Computed values

* rhombohedral RbYbSSe (R3m): MACE-MPA-0 (machine-learned potential) volume of the unit cell (hexagonal axes) 374.7 Å³, number of atoms in the cell 12
* hexagonal copper niobium sulfide CuNb$_3$S$_6$ (P6$_3$22): r2SCAN+rVV10 volume of the unit cell (Z = 2) 351.4 Å³
* triclinic C$_{10}$H$_6$F$_2$N$_4$ (P$\bar{1}$): rVV10 unit cell volume 443.6 Å³, number of atoms in the cell 44
* hexagonal sodium tin nitride NaSnN (P6$_3$mc): r2SCAN+rVV10 volume of the unit cell (6 atoms) 103.1 Å³